Simulation summary

compound, symmetry, functional, result
rhombohedral C1 O1 Ti2, R3̄m, r²SCAN+rVV10, density ρ 5.15 g cm⁻³; atomisation energy per atom 7.00 eV atom⁻¹; electronic density of states at the Fermi level N(E_F) 0.443 per eV per atom
NbNiIr, Ama2, r²SCAN, density ρ 13.29 g cm⁻³; atomisation energy per atom 6.44 eV atom⁻¹; electronic density of states at the Fermi level N(E_F) 0.683 per eV per atom
InVF3, R-3, r²SCAN, density ρ 4.30 g cm⁻³; E_hull (compound itself excluded from the hull) 79 meV per atom; atomisation energy per atom 4.49 eV atom⁻¹
hexagonal As1 Gd3 Rb2 S4, P6₃/mmc, GGA-PBE, density ρ 5.01 g cm⁻³; E_hull (compound itself excluded from the hull) 27 meV per atom; atomisation energy per atom 4.56 eV atom⁻¹